crystal	symmetry	system	functional	remark	result
UPS	P4/nmm	-	DFT-r2SCAN	-	elastic constant (C11) 177 GPa; elastic constant (C12) 63.0 GPa; elastic constant (C13) 53.1 GPa; elastic constant (C33) 150 GPa; elastic constant (C44) 54.9 GPa; elastic constant (C66) 78.4 GPa
Ag3BiCd2O6	C2/m	Ag vacancy, site 4g at 0 0.35 0, in equilibrium with the phases into which the crystal would decompose	r2SCAN with HSE06 band edges	further charges may be stable	formation energy with Fermi level at valence band top (charge -1) 2.29 eV
K₃CrO₃F₃	R3, #146	-	r2SCAN shifted to the HSE06 gap	-	onset of direct absorption at 1 per μm 4.11 eV; theoretical onset above band gap 0.10 eV; onset of direct absorption at 10 per μm 4.17 eV; direct absorption at 589 nm 0.00 per μm; efficiency of an ideal solar cell 0.5 μm thick by direct absorption 0.0 %
Sr₂PdRhO₆	C2/m, #12	-	DFT-r2SCAN	-	energy above hull 39 meV/atom; cohesive energy 4.72 eV/atom; density 6.49 g/cm³
TiVCrFe	P4mm, #99	-	r2SCAN + SOC	-	spin magnetisation 0.27 T
BaSrI₂Cl₂	R3m, #160	-	HSE12	-	theoretical band gap 5.82 eV
SnO	P4/nmm	W migration by the interstitial mechanism, tetragonal, charge +3, unpaired electrons: 1	DFT-r2SCAN	r2SCAN's barrier changed by +0.41 eV from the smaller supercell to the larger, so it may not be converged in the cell's size	migration barrier (within the (0 0 1) plane) 2.25 eV
BaYCu₂O₅	P4/mmm, #123	-	DFT-HSE06	-	theoretical band gap 1.07 eV
magnesium antimonide(101) surface	I4₁/acd, #142	-	DFT-r2SCAN	perhaps lowered by a distortion	surface energy 0.58 J/m2
Sr₂Zn₄AlSi₃	P4̄m2, #115	-	DFT-r2SCAN	-	bulk modulus 70 GPa
Zr₂Ti₅Ni₂Al	P4/mbm, #127	-	DFT-r2SCAN	-	states at the Fermi level per eV per atom of its element (Zr 4d) 1.01; states at the Fermi level per eV per atom of its element (Ti 3d) 0.92; states at the Fermi level per eV per atom of its element (Ni 3d) 0.27; states at the Fermi level per eV per atom of its element (Al 3p) 0.32
orpiment (arsenic(III) sulfide)	P2₁/c, #14	S self-interstitial (Sᵢ), at the defect's most favorable μ limit	r2SCAN+rVV10 with HSE06 band edges	-	formation energy with Fermi level in mid gap 1.04 eV
InAl₄N₅	Cc, #9	-	DFT-HSE06	-	formation energy -1.16 eV/atom
ZrS₂ monolayer in contact with Sb(011̄2)	-	-	r2SCAN+rVV10	-	unrelaxed work of separation 0.367 J/m²; work function of the contact 4.409 eV
Rh₂SbTe₃	Pm, #6	-	DFT-r2SCAN	-	states at the Fermi level per eV per atom of its element (Rh 4d) 0.63; states at the Fermi level per eV per atom of its element (Sb 5s) 0.11; states at the Fermi level per eV per atom of its element (Sb 5p) 0.19; states at the Fermi level per eV per atom of its element (Te 5s) 0.073; states at the Fermi level per eV per atom of its element (Te 5p) 0.29
HfZr₇O₁₆	I4̄m2, #119	-	DFT-r2SCAN	-	electronic permittivity 5.03; lowest optical vibration at Γ 91 cm⁻¹; highest vibration at Γ, with the longitudinal shift 742 cm⁻¹; mean frequency of the polar vibrations 104 cm⁻¹